Simulation summary

Cd4TeSe3 (R3m) by r²SCAN+rVV10 => largest phonon frequency in the Brillouin zone 201 1/cm, highest zone-centre LO frequency 201 1/cm, mean phonon frequency 117 1/cm, Debye temp. (from avg. phonon frequency) 224 K, largest phonon band gap 10 1/cm, zero-point vibrational energy 21.8 meV/atom
rock-salt tin antimonide (Fm-3m), (100) surface, SnSb-terminated, with SnSb beneath by r²SCAN+rVV10 => outward displacement of the outermost Sn atoms relative to the slab centre -0.13 Å, outward displacement of the outermost Sb atoms relative to the slab centre -0.01 Å
Mg2Ge2As3P (C2) by Boltzmann equation in r²SCAN => r2SCAN BTE coherent share of κ_lat at 300 K 0.53 %, κ_L,max/κ_L,min at 300 K (r2SCAN, BTE) 1.14, minimum principal component of κ_ph(300 K) from the BTE at the r²SCAN level 13.55 W/mK, r2SCAN BTE mode-averaged phonon linewidth normalized by frequency at 300 K 0.75 %, directionally averaged lattice thermal conductivity κ_L at 300 K from the r2SCAN phonon BTE 14.29 W/mK
monoclinic HfO2 (P21/c), vacancy of O next to a vacancy of O by HSE06 (remark: another spin is within 0.1 eV) => defect magnetic moment μ in the q = -2 state 0 μB